Calculated properties

MACE-MPA-0 (machine-learned potential) run on MoSi (space group P213), in the unit cell of VSi finished: lowest optical phonon at the zone centre (negative if imaginary) = 126.0 cm⁻¹
PBEsol run on AgCu2 (space group P63/mmc) finished: lowest optical phonon at the zone centre (negative if imaginary) = 46.51 cm⁻¹, resistivity from phonons at 300 K (in the basal plane) = 2.521 μΩ cm, resistivity from phonons at 300 K (along c) = 2.683 μΩ cm, electron-phonon coupling constant λ = 0.162, electrons' mean free path at 300 K = 31.57 nm
PET-OMat-S (machine-learned potential) run on Sc2InTe (space group P63/mmc) finished: lowest optical phonon at the zone centre (negative if imaginary) = 56.64 cm⁻¹
PET-OMat-S (machine-learned potential) run on hexagonal Fe3Sn, -0.5% [1-100] uniaxial strain finished: lowest optical phonon at the zone centre (negative if imaginary) = 107.8 cm⁻¹
r2SCAN run on Na2AsPS4 (space group P1) finished: lowest optical phonon at the zone centre (negative if imaginary) = 62.20 cm⁻¹, mean electronic relative permittivity = 4.861, long-wavelength refractive index (mean over directions) = 2.205
optPBE-vdW run on Cu2CdSnSSe3 (space group Cm), +3% [010] uniaxial strain finished: lowest optical phonon at the zone centre (negative if imaginary) = 41.91 cm⁻¹
HSE06 run on InTe (space group Fm-3m), +1.2% biaxial strain in the (111) plane (remark: doubtful: the k-mesh, or the interpolation on it, may be too coarse) finished: lowest optical phonon at the zone centre (negative if imaginary) = 74.93 cm⁻¹
PBEsol run on Ni2AuZn (space group I4/mmm) finished: lowest optical phonon at the zone centre (negative if imaginary) = 138.2 cm⁻¹